Crystal; Space group; Case; Functional; Remark; Result
GdY2Mg3Pd2Ag; Amm2; -; r²SCAN; -; mean atomic volume 22 Å³/atom
orthorhombic Cu₂Ge₄Pd₂Sr₃; Immm; -; r²SCAN; -; "unscreened plasma energy of the conduction electrons 3.69 eV; lowest unscreened intraband plasma energy over electric-field directions 2.02 eV; energy of the lowest-lying plasmon 12.90 eV; −ε_1/ε_2 at 633 nm 0.58; total solar absorptance of an opaque surface 46 %"
rhombohedral ordered Sc₀.₆Al₀.₄N; R-3m; -; PBEsol; -; calculated minimum direct energy gap 1.455 eV
orthorhombic LaScTe₃; Pnma; at a temperature of 300 K; r²SCAN+rVV10; -; "lattice thermal conductivity along the a axis 1.5 W m-1 K-1; phonon thermal conductivity along b 1.1 W m-1 K-1; lattice thermal conductivity κ_l in the c direction 0.97 W m-1 K-1"
Ni₂B contact to GaAs(110); -; -; r²SCAN with HSE06 band edges; this method failed its lab check; "electron Schottky barrier 0.51 eV; hole Schottky barrier 0.71 eV"
hexagonal As₂Ba₃P; P-62m; at a temperature of 300 K; r²SCAN+rVV10; -; "heat-carrier mean free path (median) 28 nm; median group velocity v_g of the heat carriers 1.8 km/s; median phonon scattering time for heat-carrying modes 13 ps"
triclinic C₁₆H₁₇N₃O₂; P-1; -; r²SCAN+rVV10; -; "N 2p orbital occupancy per atom 4.0; occupied N 2p band center relative to the valence band maximum -5.29 eV"
cubic ordered Cd₀.₂₅Zn₀.₇₅Te; P-43m; -; r²SCAN+rVV10; -; "ΔE_hull 11 meV/atom; energy of cohesion 2.57 eV atom⁻¹; theoretical density 5.73 g/cc; E_form (SOC) -0.510 eV atom⁻¹"
(100) orthorhombic LiO₅PTi surface; -; top layer O, then O, Ti, O₂P and O, from the bulk band edges; r²SCAN; -; surface ionization potential 10.7 eV
tetragonal CoCu₃S₄; I-42m; -; r²SCAN; -; enthalpy of formation -0.3 eV atom⁻¹
Ho2O2Se; P-3m1; -; r²SCAN; -; "one-dimensional rms displacement of Ho atoms at 298 K 0.063 angstrom; one-dimensional rms displacement of O atoms at 298 K 0.074 angstrom; one-dimensional rms displacement of Se atoms at 298 K 0.071 angstrom"
hexagonal B₃IrSm₂; P6/mmm; -; r²SCAN; 4f levels left out; calculated band gap E_g 0.0 eV
Ti3MoIr2; Cmmm; 193Ir Mössbauer spectrum; r²SCAN; -; Ir isomer shift δ (vs. Ir metal) 1.34 mm/s
NaSr3GaAs2Te2; P21/c; -; r²SCANh; -; mean atomic volume 31 Å³/atom
monoclinic AsGeP; P2₁; -; r²SCAN + spin-orbit coupling; The undoped crystal's own electrons and holes change the coefficient by 10 μV/K or more up to 10¹⁸ per cm³ at 900 K, and the second set's often at heavier doping and lower temperature too. Those values hang on the gap, and on giving electrons and holes the same relaxation time. r2SCAN usually makes a gap too narrow. HSE06 gives these bands a gap of 1.42 eV; "undoped conductivity σ divided by scattering time τ at 600 K 0.00022 ×10¹⁸ per Ω m s; undoped conductivity σ divided by scattering time τ at 900 K 0.016 ×10¹⁸ per Ω m s"
amorphous Al-Hf-La-O (cation ratio Al:Hf:La = 66:25:9); -; -; r²SCAN+rVV10; a learned potential made the glass; "density (d) 5.354 g/cc; tensile modulus 131.124 GPa; average cation coordination number 5.223; mean bond length 1.984 angstrom; formation energy -3.404 eV atom⁻¹"